Formula & Space group & Method & Remark & Alloy formation enthalpy from the I4/mmm parent compounds YbNi$_{2}$Si$_{2}$ and YbCo$_{2}$Si$_{2}$ [meV atom⁻¹] \\
\hline
YbCoNiSi$_{2}$ & F222, orthorhombic & HSEsol & doubtful: it includes the strain energy of another functional's geometry & -20.01 \\